Simulation summary

1T-TiTe2 in P-3m1 by r2SCAN, from the Fermi surface → ⟨ωp⟩ (r2SCAN) 3.16 eV